Computed values

formula & symmetry & functional & result \\
\hline
LaMnCoP2 & F222 & MACE-MPA-0 (machine-learned potential) & cell volume 944.5 Å³; number of atoms in the cell 60 \\
hexagonal ZrNi₂Sn & P6₃/mmc & WC & cell volume 124.6 Å³; number of atoms in the cell 8 \\
Al2In4P2As3Sb & P1 & PET-MAD-S 1.6 (machine-learned potential) & cell volume (Z = 1) 317.8 Å³; volume per atom 26.49 Å³ \\
tetragonal Ca₃BeN₂O & P4/mmm & MACE-MPA-0+D3(BJ) (machine-learned potential) & cell volume 98.79 Å³; number of atoms in the cell 7; volume per atom 14.11 Å³ \\
rhombohedral Ni₃Rh₃S₈ & R-3m & DFT (r2SCAN) & cell volume (hexagonal axes, Z = 3) 670.7 Å³; volume per atom 15.97 Å³ \\
orthorhombic Ba₃AlHO₄ & Pnma & r2SCAN+rVV10 & cell volume (Z = 4) 613.4 Å³ \\
A15 Nb₃Te & - & hybrid DFT (HSE06) & cell volume 143.5 Å³; number of atoms in the cell 8 \\
rhombohedral BaTa₂O₃(PO₄)₂ & R-3c & hybrid DFT (HSE06) & cell volume (hexagonal axes, 96 atoms) 1356 Å³ \\
cubic Zr₂₆N₂₇ & Fm-3m & DFT (r2SCAN) & cell volume 2593 Å³; number of atoms in the cell 212; volume per atom 12.23 Å³ \\
BaMgTe2 & Pnma & DFT (r2SCAN) & cell volume 592.8 Å³; number of atoms in the cell 16 \\
monoclinic Cu₂NCl & C2 & PET-MAD-S 1.6 (machine-learned potential) & cell volume 114.1 Å³; number of formula units Z 2 \\
cubic Mn₄B & Pm-3m & DFT (r2SCAN) & cell volume (Z = 1) 65.60 Å³ \\
tetragonal Cu₂SBr & I-42d & hybrid DFT (HSE06) & cell volume (Z = 4) 332.2 Å³ \\
monoclinic Sr₂Cd₂SbAs₂ & C2/m & r2SCAN+rVV10 & cell volume (Z = 4) 774.8 Å³ \\
monoclinic ordered Cs₀.₅Na₀.₅IF₂ & C2/c & r2SCAN+rVV10 & cell volume (32 atoms) 737.6 Å³ \\
rhombohedral AuSiAs & R3m & PET-OMat-S (machine-learned potential) & cell volume (hexagonal axes, 9 atoms) 212.3 Å³; volume per atom 23.59 Å³ \\